Calculated properties

Task: estimate the r²SCAN result for monoclinic Y2Co (C2/m, no. 12).
Answer: elastic constant (C46) -2.3 GPa

Q: What does r²SCAN give for tetragonal CrNi6Ag (P4/mmm, no. 123)?
A: The elastic constant (C11) is 253 GPa, the elastic constant (C12) is 151 GPa, the elastic constant (C13) is 146 GPa, the elastic constant (C33) is 251 GPa, the elastic constant (C44) is 111 GPa and the elastic constant (C66) is 117 GPa.

Q: What does r²SCAN give for Rb2W2O3(O2)4·3H2O (P-1)?
A: The elastic constant (C44) is 13.1 GPa, the elastic constant (C55) is 10.7 GPa, the elastic constant (C66) is 9.1 GPa, the elastic constant (C14) is 0.3 GPa, the elastic constant (C15) is -1.7 GPa and the elastic constant (C16) is -1.9 GPa.

Q: What does r2SCAN+rVV10 give for monoclinic La6BiAs2S3 (C2/m, no. 12)?
A: The elastic constant (C44) is 74.3 GPa, the elastic constant (C55) is 33.2 GPa, the elastic constant (C66) is 30.3 GPa, the elastic constant (C15) is 20.8 GPa, the elastic constant (C25) is -10.4 GPa and the elastic constant (C35) is -7.4 GPa.

Q: What does r²SCAN give for monoclinic ReGe2 (C2/m, no. 12)?
A: The elastic constant (C46) is 17.8 GPa.

Task: estimate the r²SCAN result for rhombohedral Ca3Ta3WN8 (R-3m, no. 166).
Answer: elastic constant (C11) 426 GPa, elastic constant (C12) 92.2 GPa, elastic constant (C13) 95.1 GPa, elastic constant (C33) 338 GPa, elastic constant (C44) 116 GPa and elastic constant (C14) -20.4 GPa

Q: What does r²SCAN give for Zr3GeC (Cmcm)?
A: The elastic constant (C11) is 255 GPa, the elastic constant (C12) is 117 GPa, the elastic constant (C13) is 100 GPa, the elastic constant (C22) is 209 GPa, the elastic constant (C23) is 91.3 GPa and the elastic constant (C33) is 310 GPa.

Task: estimate the r²SCAN result for orthorhombic ThVB4 (Cmmm, no. 65).
Answer: elastic constant (C11) 442 GPa, elastic constant (C12) 77.3 GPa, elastic constant (C13) 120 GPa, elastic constant (C22) 457 GPa, elastic constant (C23) 112 GPa and elastic constant (C33) 377 GPa

Q: What does r²SCAN give for monoclinic Ba2Ca2Ga3 (C2/m, no. 12)?
A: The elastic constant (C46) is -8.9 GPa.

Task: estimate the r²SCAN result for tetragonal ordered Hf2Ge0.5Si0.5 (I422, no. 97).
Answer: elastic constant (C11) 269 GPa, elastic constant (C12) 85.9 GPa, elastic constant (C13) 77.6 GPa, elastic constant (C33) 280 GPa, elastic constant (C44) 124 GPa and elastic constant (C66) 91.8 GPa

Task: estimate the r²SCAN result for orthorhombic La3InSn4 (Fmm2, no. 42).
Answer: elastic constant (C44) 31.6 GPa, elastic constant (C55) 31.3 GPa and elastic constant (C66) 43.4 GPa

Task: estimate the r²SCAN result for monoclinic Mg5In5Sn2 (C2/m, no. 12).
Answer: elastic constant (C11) 71.1 GPa, elastic constant (C12) 30.3 GPa, elastic constant (C13) 40.6 GPa, elastic constant (C22) 75.3 GPa, elastic constant (C23) 35.8 GPa and elastic constant (C33) 65.1 GPa

Q: What does r2SCAN+rVV10 give for monoclinic LaInGeSe4 (P2_1, no. 4)?
A: The elastic constant (C11) is 55.5 GPa, the elastic constant (C12) is 14.5 GPa, the elastic constant (C13) is 16.9 GPa, the elastic constant (C22) is 50.3 GPa, the elastic constant (C23) is 10.6 GPa and the elastic constant (C33) is 37.5 GPa.

Q: What does r²SCAN give for T′-phase praseodymium cuprate?
A: The elastic constant (C11) is 252 GPa, the elastic constant (C12) is 152 GPa, the elastic constant (C13) is 71.6 GPa, the elastic constant (C33) is 235 GPa, the elastic constant (C44) is 46.0 GPa and the elastic constant (C66) is 121 GPa.

Task: estimate the r2SCAN+rVV10 result for triclinic C3H3N7O3 (P-1, no. 2).
Answer: elastic constant (C24) 2.8 GPa, elastic constant (C25) 2.2 GPa, elastic constant (C26) -2.2 GPa, elastic constant (C34) -5.9 GPa, elastic constant (C35) -1.5 GPa and elastic constant (C36) -0.9 GPa

Q: What does r²SCAN give for alpha-lead dioxide?
A: The elastic constant (C11) is 198 GPa, the elastic constant (C12) is 110 GPa, the elastic constant (C13) is 119 GPa, the elastic constant (C22) is 156 GPa, the elastic constant (C23) is 71.1 GPa and the elastic constant (C33) is 201 GPa.